We ran r2SCAN on CuPd9Ti2 in P4/mmm and found that its interband ε2 (0.5 eV) is 42, its interband ε2 (0.75 eV) is 33, its interband ε2 (1 eV) is 27, its interband ε2 (1.25 eV) is 38, its interband ε2 (1.5 eV) is 50 and its interband ε2 (2 eV) is 36. When AlCuNi in P63/mmc is calculated with r2SCAN, the interband ε2 (0.5 eV) is 26, the interband ε2 (0.75 eV) is 16, the interband ε2 (1 eV) is 10, the interband ε2 (1.25 eV) is 6.1, the interband ε2 (1.5 eV) is 7.8 and the interband ε2 (2 eV) is 8.3. When SnNiY in Pnma is calculated with r2SCAN, the interband ε2 (0.5 eV) is 33, the interband ε2 (0.75 eV) is 18, the interband ε2 (1 eV) is 19, the interband ε2 (1.25 eV) is 18, the interband ε2 (1.5 eV) is 19 and the interband ε2 (2 eV) is 14. When Sn4AgPd15 in P4/mmm is calculated with r2SCAN, the interband ε2 (0.5 eV) is 84, the interband ε2 (0.75 eV) is 54, the interband ε2 (1 eV) is 55, the interband ε2 (1.25 eV) is 49, the interband ε2 (1.5 eV) is 36 and the interband ε2 (2 eV) is 27.